Calculated properties

* BaNi2Bi2O (P4/mmm): GGA-PBEsol (remark: doubtful) unit-cell volume 121.4 Å³, number of formula units Z 1
* rubidium hydroxide (Cmc2_1): r²SCAN unit-cell volume 188.3 Å³, number of atoms in the cell 12